Simulation summary

Ag2MgGeS4 [I-4] was studied in derived from AMSET without the carriers' screening of phonons (r²SCAN's bands fitted to HSE06's, with spin-orbit coupling), and from the phonons' Boltzmann equation (r²SCAN), where its peak n-type ZT at 900 K with the lattice thermal conductivity scaled from 300 K equals 0.945.